Simulation summary

Nb6IrSb (Pm-3) / r²SCAN / unscreened intraband plasma energy: 2.84 eV / lowest plasmon energy: 21.17 eV / localised surface plasmon Q factor (−ε1/ε2) for 633 nm light: 0.25 / αs (opaque sample): 34 % / luminous transmittance of a 10 nm thick film: 13 % / mean imaginary part of the interband dielectric function from 800 to 2500 nm: 60
HfRuIrZn (F-43m) / r²SCAN / unscreened intraband plasma energy: 4.98 eV / lowest plasmon energy: 15.23 eV / localised surface plasmon Q factor (−ε1/ε2) for 633 nm light: 0.01 / αs (opaque sample): 45 % / luminous transmittance of a 10 nm thick film: 29 % / mean imaginary part of the interband dielectric function from 800 to 2500 nm: 28